Formula & Space group & Case & Method & Lowest optical phonon at the zone centre (negative if imaginary) [cm⁻¹] \\
\hline
GaNiPtZr & No. 187 & - & PET-OMat-S (machine-learned potential) & 71.95 \\
dehydroxylated pyrophyllite (Al2Si4O11) & P-1 & - & SevenNet-0+D3(BJ) (machine-learned potential) & 64.17 \\
Rh$_{2}$WMg & No. 123 & +4.5% biaxial strain in the (100) plane & DFT-r2SCAN & 112.5 \\
Sn4Si3C & P3m1 & +2.25% biaxial strain in the (0001) plane & DFT-PBEsol & 42.55 \\
MgBa$_{3}$O & No. 221 & - & SevenNet-l3i5 (machine-learned potential) & -37.03 \\
Sc2Ga2AlN5 & R3m & - & PET-OMat-S (machine-learned potential) & 59.38 \\
CdK$_{2}$SiSe$_{4}$ & No. 121 & on the lattice of K2CdSiTe4 & DFT-HSE06 & -29.08 \\
CsCdSb & P4/nmm & - & DFT-r2SCAN & 21.94 \\
B$_{5}$PAs$_{2}$Sb$_{2}$ & No. 44 & - & DFT-HSE06 & 102.7 \\
Li$_{4}$Cu$_{3}$Au & No. 123 & - & DFT-r2SCAN & 73.26 \\
CuPd$_{2}$V & No. 123 & - & PET-OMAD-S (machine-learned potential) & 113.0 \\
Al$_{4}$Ru$_{2}$PtCo & No. 99 & - & DFT-r2SCAN & 81.13 \\